Calculated properties

With HSE12s, we obtain for LaY$_{2}$Cu (space group No. 99) a density of states within about 0.2 eV of the Fermi level of 1.258 states/eV per atom.
Calculations on AuTlI$_{3}$Br (space group No. 9) with r2SCAN+rVV10 yield a highest zone-centre vibration of the computed cell of 210.4 cm⁻¹ and an energy of mixing from AuTlBr4 and AuTlI4 in the C2/m structure of 0.751 meV/atom.
Calculations on La3P2 (space group P-3m1) with r2SCAN+rVV10 (remark: metallic, and in good metals electrons carry most of the heat) yield a bulk over shear modulus of 2.23, a longitudinal sound speed of 3.80 km/s, a transverse sound speed of 2.01 km/s, a mean sound speed of 2.25 km/s, a Debye temperature of 211 K and a minimum lattice thermal conductivity of 0.43 W/(m K).
With DFT-r2SCAN, we obtain for In$_{2}$Ga$_{4}$Al (space group No. 65) a states at the Fermi level of 0.39 per eV per atom.
Calculations on BaCa2Ge4 (space group Immm) with DFT-r2SCAN yield a bulk modulus of 46 GPa.
Calculations on HfTiAs (space group No. 129) with DFT-r2SCAN yield a resistivity times mean free path along worst axis of 31.9 ×10⁻¹⁶ Ω m².
Calculations on TaNb$_{2}$Au$_{3}$ (space group No. 123) with vdW-DF-cx yield a density of states within about 0.2 eV of the Fermi level of 0.791 states/eV per atom.
With r2SCAN+rVV10 shifted to the HSE06 gap, we obtain for C$_{11}$H$_{11}$ClN$_{4}$O$_{2}$ (space group No. 9) a refractive index at long wavelengths of 1.80, an electronic permittivity of 3.24, a refractive index at 589 nm of 1.86, a birefringence at long wavelengths of 0.324, a birefringence at 589 nm of 0.382 and a Abbe number of 18.
Calculations on In$_{8}$Bi$_{3}$ (space group No. 12) with r2SCAN+rVV10 yield a plasma frequency of 6.77 eV, a rms Fermi velocity of 10.3 ×10⁵ m/s, a resistivity times mean free path of 11.8 ×10⁻¹⁶ Ω m², a lowest plasma frequency of 6.60 eV, a highest plasma frequency of 7.02 eV and a resistivity times mean free path along best axis of 11.3 ×10⁻¹⁶ Ω m².
With r2SCAN+rVV10, we obtain for CsBCl$_{4}$ (space group No. 137) a nearest neighbours (B–Cl) of 1.86 Å and a nearest neighbours (Cs–Cl) of 3.57 Å.
With DFT-r2SCAN, we obtain for MgZr2Pt2 (space group P4/mbm) a wavelength (dip in reflectance) of 480 nm and a reflectance (dip in reflectance) of 47 %.
Calculations on AlGe (space group No. 2) with DFT-r2SCAN yield an elastic constant (C11) of 161 GPa, an elastic constant (C12) of 48.8 GPa, an elastic constant (C13) of 14.3 GPa, an elastic constant (C22) of 152 GPa, an elastic constant (C23) of 21.6 GPa and an elastic constant (C33) of 112 GPa.
Calculations on sulvanite-type Cu$_{3}$TaTe$_{4}$ with DFT-HSE06 yield a net magnetic moment of 0.00 μB/atom.
Calculations on TlHSO$_{4}$ (space group No. 11) with DFT-r2SCAN yield an energy above hull of 12 meV/atom, a cohesive energy of 3.98 eV/atom, a density of 5.00 g/cm³ and a formation energy with spin-orbit coupling of -1.277 eV/atom.
With r2SCAN+rVV10 with HSE06 band edges, we obtain for tetragonal Ca$_{2}$ZnN$_{2}$(001) on monoclinic HfZrO$_{4}$(001) [ferroelectric hafnia (100)] a valence offset (film less substrate) of 3.25 eV and a conduction offset (film less substrate) of -0.870 eV.
With r2SCAN+rVV10, we obtain for AgHg$_{2}$RhF$_{8}$ (space group No. 10) a formation energy of -1.61 eV/atom.
Calculations on (CF$_{4}$)(NOF$_{3}$) (space group No. 1) with DFT-HSE06 yield a calculated band gap of 7.90 eV.
Calculations on Y$_{2}$RhAuIn$_{4}$ (space group No. 38) with DFT-r2SCAN yield a colour CIELAB (L*) of 77, a colour CIELAB (a*) of 3, a colour CIELAB (b*) of 1 and a colour CIELAB (C*) of 3.
With MACE-MPA-0 (machine-learned potential), we obtain for V$_{2}$WSiGe$_{5}$ (space group No. 1) a bulk modulus of 174 GPa.
Calculations on ordered CdS$_{0.25}$Se$_{0.5}$Te$_{0.25}$ (space group No. 12) with PET-OMAD-S (machine-learned potential) yield a lowest optical phonon at the zone centre (negative if imaginary) of 32.85 cm⁻¹.
With r2SCAN+rVV10 with HSE06 band edges, we obtain for C2/c BiO2(100) on Pmc21 InGaN2(010) [wurtzite (10-10)] a valence offset (film less substrate) of -1.25 eV and a conduction offset (film less substrate) of -0.54 eV.
Calculations on K$_{2}$Pb$_{2}$O$_{3}$ (space group No. 199) with DFT-r2SCAN (remark: without LO-TO splitting) yield a highest zone-center phonon frequency of 571 cm-1.
With r2SCAN+U, we obtain for ordered spinel LiFe$_{5}$O$_{8}$ (evaluated at temperature T = 300 K) a frequency below which heat is carried (50%) of 52 cm-1 and a frequency below which heat is carried (90%) of 105 cm-1.
With DFT-r2SCAN, we obtain for SrCdB$_{2}$O$_{5}$ (space group No. 15) (evaluated at temperature T = 600 K) a lattice thermal conductivity (a) of 1.4 W/(m K), a lattice thermal conductivity (b) of 1.3 W/(m K) and a lattice thermal conductivity (c) of 1.3 W/(m K).